First-principles data

La₃Ge(101) slab [P4₂/n] | DFT (PBEsol) | surface energy per unit area: 0.88 J m-2